Calculated properties

Np₂O₁₂Rb₅ (space group C2/m) / r2SCAN meta-GGA / DOS at E_F with SOC 0.34 per eV per atom